Calculated properties

Calculations on monoclinic Nb5TiC5 in C2/m with r²SCAN yield a compression modulus of 269 GPa. With r²SCAN, we obtain for B at an interstitial site in orthorhombic NiGe2 in Cmce an E_b of one added B atom of -2.45 eV, a relaxation volume Ω_rel of an interstitial boron atom of 10.7 Å³ and a difference in total cell magnetic moment (with minus without one interstitial B atom) of 0.00 μ_B. With HSE, we obtain for monoclinic NbNaOBr4 in C2 a calculated E_g of 2.6 eV. With HSE, we obtain for tetragonal Al5Rh4Ru in P4/mmm (in the unit cell of RuCo4Al5) a calculated E_g of 0.0 eV. Calculations on Si at an interstitial site in tetragonal Sn2GaPd9 in I4mm with r²SCAN (remark: with the framework broken) yield an E_b of one added Si atom of -0.29 eV. Calculations on Heusler Co2MnSi in Fm-3m with r²SCAN yield an electronic density of states at the Fermi level N(E_F) of 0.28 per eV per atom. Calculations on rhombohedral PtTa2C in R-3m with r²SCAN yield a minimum tantalum–carbon bond distance d_min of 2.17 Å and a minimum tantalum–platinum bond distance d_min of 2.84 Å. With r²SCAN+rVV10, we obtain for Fm-3m Al(100) on F-43m TiPtGe(100) a shortest interatomic distance across the interface of 2.43 Å and a dipole potential step across the interface of 0.0298 eV. Calculations on CaZnSnAs2 in Cmc21 with r²SCAN yield a b-axis hole effective mass of 0.40 m_e, a hole effective mass along a of 0.82 m_e and a hole mass parallel to the c-axis of 0.92 m_e. Calculations on Zr5Si3/H-terminated diamond(111) with r²SCAN yield an areal energy density of the interface of 0.69 J m⁻². With r²SCAN+rVV10, we obtain for a film of YSb(100) on Y6WO12(01-12) (remark: this method failed a lab check: work of separation) an ideal work of separation (W_sep) of 1.09 J m⁻². With r²SCAN, we obtain for chalcopyrite BeSiN2 in I-42d (temperature: 300, grain: 20) a largest eigenvalue of κ_lat (r2SCAN, phonon BTE, T = 300 K) of 204.95 W/(m K), an average LTC at 300 K excluding isotope scattering, from r2SCAN Boltzmann transport calculations of 187.47 W/(m K), a proportion of heat-carrying phonon scattering due to four-phonon interactions in an r2SCAN BTE calculation at 300 K of 2.1 %, a phonon MFP at 50% of cumulative κ_L at 300 K from the Boltzmann transport equation with r2SCAN of 179.9 nm, a r2SCAN-BTE κ_l ∥ a at 300 K of 166.61 W/(m K) and a κ_ph(300 K) parallel to b from the Peierls–Boltzmann equation at the r²SCAN level of 166.61 W/(m K). Calculations on monoclinic V2O5H in C2/m with r²SCAN+U yield a CBM effective mass of 1.50 m_e. With HSE, we obtain for the complex formed by a substitutional Ge impurity and a substitutional P impurity in cubic diamond (C) a total magnetic moment in charge state +1 of 0 μ_B and a total magnetic moment in charge state 0 of 1 μ_B. Calculations on N at the O position in rhombohedral Ga3O7P in R3m (position 3a, x/a = 0, y/b = 0, z/c = 0.82) with r²SCAN with HSE06 band edges yield an ε(+/0) − E_v of 1.25 eV, an E_c − ε(+/0) of 4.18 eV, an ε(0/-) − E_v of 1.96 eV and an E_c − ε(0/-) of 3.47 eV. Calculations on orthorhombic GaCoHo in Pnma with r²SCAN yield a product of resistivity and electron mean free path along the least favourable axis of 38.4 ×10⁻¹⁶ Ω m². With r²SCAN+rVV10, we obtain for tetragonal In2Cu2NiRhZr2 in P-4m2 a density of states within about 0.4 eV of the Fermi energy of 0.541 states/eV per atom. Calculations on tetragonal ZnAg2Pd2 in I4/mmm with PET-OMat-S (machine-learned potential) yield a formation enthalpy of -0.3 eV atom⁻¹. Calculations on the (101) orthorhombic MgSrO2 surface in Pnma (terminated by Mg over O) with r²SCAN yield a calculated energy gap at the surface of 2.95 eV. Calculations on hexagonal BiAgSr in P63mc with r²SCAN yield an elastic stiffness constant C44 of 21.70 GPa, a Poisson's ratio ν_H in the Hill approximation of 0.228, a longitudinal sound velocity v_l (polycrystalline) of 3.033 km/s, a transverse elastic wave velocity in the polycrystal of 1.801 km/s and a Debye characteristic temperature from elastic data of 190.7 K. Calculations on EuNiIO6 in P312 with r²SCAN yield an unscreened Drude plasma frequency ħω_p of 0.29 eV, a lowest plasmon frequency of 0.67 eV, a width of the transparency window above the plasmon of 0.00 eV, an α_s (opaque sample) of 88 %, a daylight transmittance of a 10 nm film of 93 % and an avg. Im ε_inter for λ from 800 to 2500 nm of 1.2. With r²SCAN, we obtain for rhombohedral Sc8PSe3S4 in R-3m an ε″ (interband, 3 eV) of 3.0 and an ε″ (interband, 5 eV) of 8.3. Calculations on orthorhombic VGaO3 in Cmcm (for T = 300 K) with r²SCAN+U yield a median v_g of heat-carrying phonons along the direction of lowest κ of 3.2 km/s and a median relaxation time of heat-carrying phonons along the lowest-κ direction of 10 ps. Calculations on the (01-12) rhombohedral Ni4Mg3O8 surface in R-3m (on: anion) with r²SCAN+U yield an adsorption energy of atomic hydrogen on a surface anion of -1.79 eV.